At the r²SCAN level, Pd on SiGe(001) shows an energy per unit interface area of -3.49 J m⁻².

At the r²SCAN level, Ir2Si on c-BN(001) shows an energy per unit interface area of 3.83 J m⁻².

According to r²SCAN, an iridium/gallium antimonide (001) Schottky contact has an energy per unit interface area of 0.62 J m⁻².

According to r²SCAN, a molybdenum disilicide/boron phosphide (110) Schottky contact has an energy per unit interface area of 2.18 J m⁻².

At the r²SCAN level, RhTe on Si(111) shows an energy per unit interface area of -0.64 J m⁻².

According to r²SCAN, TiNi3 on AlN(10-10) has an energy per unit interface area of 2.31 J m⁻².

According to r²SCAN, a CaAg/silicon(111) Schottky contact has an energy per unit interface area of 0.18 J m⁻².

According to r²SCAN, an YCu2/gallium antimonide (110) Schottky contact has an energy per unit interface area of -0.56 J m⁻².

According to r²SCAN, a MoRh3/AlGaN2(0001) Schottky contact has an energy per unit interface area of 1.38 J m⁻².

At the r²SCAN level, CoSi2 on Si(110), with segregated La shows an energy per unit interface area of 0.72 J m⁻².

At the r²SCAN level, a RuGa/c-BN(001) Schottky contact shows an energy per unit interface area of 4.46 J m⁻².

According to r²SCAN, a Pt5Ga3/6H-SiC(0001) Schottky contact has an energy per unit interface area of 0.79 J m⁻².

According to r²SCAN, La on AlP(001) has an energy per unit interface area of -2.24 J m⁻².

At the r²SCAN level, a VZn3/zinc oxide (10-10) Schottky contact shows an energy per unit interface area of 1.32 J m⁻².

At the r²SCAN level, Mo2N on InP(001) shows an energy per unit interface area of 0.69 J m⁻².

At the r²SCAN level, a FeCo2Ga/6H-SiC(0001) Schottky contact shows an energy per unit interface area of 3.37 J m⁻².

At the r²SCAN level, a CoGa/germanium(111) Schottky contact shows an energy per unit interface area of 0.868 J m⁻².

At the r²SCAN level, a TiCr2/AlGaN2(0001) Schottky contact shows an energy per unit interface area of -0.50 J m⁻².

At the r²SCAN level, a NbRh3/InAlAs2(001) Schottky contact shows an energy per unit interface area of 0.79 J m⁻².

According to r²SCAN, a lanthanum/gallium nitride (000-1) Schottky contact has an energy per unit interface area of -1.24 J m⁻².

According to r²SCAN, a ruthenium/cadmium sulfide (10-10) Schottky contact has an energy per unit interface area of 1.34 J m⁻².

According to r²SCAN, a TaPd3/3C-SiC(110) Schottky contact has an energy per unit interface area of 1.74 J m⁻².

At the r²SCAN level, a Pt3Ga/AlGaN2(0001) Schottky contact shows an energy per unit interface area of 0.73 J m⁻².

According to r²SCAN, Zr on InAlAs2(001) has an energy per unit interface area of -1.14 J m⁻².

According to r²SCAN, a ditantalum silicide/α-Ga2O3(0001) Schottky contact has an energy per unit interface area of -1.20 J m⁻².

According to r²SCAN, a trivanadium silicide/indium arsenide (110) Schottky contact has an energy per unit interface area of 0.881 J m⁻².

At the r²SCAN level, a Rh2Si/zinc sulfide (110) Schottky contact shows an energy per unit interface area of 1.32 J m⁻².

At the r²SCAN level, a ScPd2Ga/β-Ga2O3(-201) Schottky contact shows an energy per unit interface area of -1.43 J m⁻².

At the r²SCAN level, a titanium diboride/c-BN(110) Schottky contact shows an energy per unit interface area of 3.64 J m⁻².

At the r²SCAN level, a Ti2In5/InGaAs2(001) Schottky contact shows an energy per unit interface area of 0.62 J m⁻².

According to r²SCAN, a rhenium/gallium nitride (000-1) Schottky contact has an energy per unit interface area of 2.10 J m⁻².

According to r²SCAN, a Sr5Si3/InGaP2(001) Schottky contact has an energy per unit interface area of -0.96 J m⁻².